First-principles data

1. BaAuSi (Pmma, orthorhombic): DFT-PBEsol volume of the conventional unit cell 156.8 Å³, number of atoms in the cell 6
2. KY14Zr7Ni14Si14Cl14 (P-3): r²SCAN+rVV10 volume of the conventional unit cell 1383 Å³, number of atoms in the cell 64
3. BiZrO$_3$F (P$\bar{1}$, triclinic): r²SCAN+rVV10 volume of the conventional unit cell (24 atoms) 350.4 Å³
4. wurtzite AlSb: DFT-PBEsol volume of the conventional unit cell 116.5 Å³, number of atoms in the cell 4, volume per atom 29.13 Å³